- Ti₃O (P3̄1c), dilute Co solute: r2SCAN (remark: it replaces Ti) heat of solution at saturation 2.13 eV, change of volume -1.5 Å³ per solute atom, solute moment 1.6 μB
- NiSi (Pmmn), dilute Sn solute: r2SCAN (remark: it replaces Si) heat of solution at saturation 1.73 eV, change of volume 10.3 Å³ per solute atom
- Fe3Ge (Pm-3m), dilute P solute: r2SCAN (remark: it replaces Ge) heat of solution at saturation 0.43 eV, change of volume -1.7 Å³ per solute atom
- Ti₂GeSi₃ (Pmmn), dilute P solute: r2SCAN (remark: it replaces Ge) heat of solution at saturation 0.70 eV, change of volume -3.7 Å³ per solute atom
- In₄SbAs₃ (P4̄3m), dilute Mn solute: r²SCAN+rVV10 (remark: it replaces In) heat of solution at saturation 0.87 eV, change of volume -11.2 Å³ per solute atom, solute moment 4.0 μB
- orthorhombic ditungsten carbide, dilute Mo solute: r2SCAN (remark: it replaces W) heat of solution at saturation -0.22 eV, change of volume 0.0 Å³ per solute atom